DFT results

| formula | space group | system | theory | isomer shift against EuF3 (Eu) [mm/s] | quadrupole coupling (Eu) [mm/s] | field gradient Vzz (Eu) [×10²¹ V/m²] | field gradient's asymmetry (Eu) |
|---|---|---|---|---|---|---|---|
| Na3Eu3Bi2Sb | P-62m | 151Eu Mössbauer spectrum | r2SCAN+rVV10 | -11.6 | 10.90 | 8.67 | 0.10 |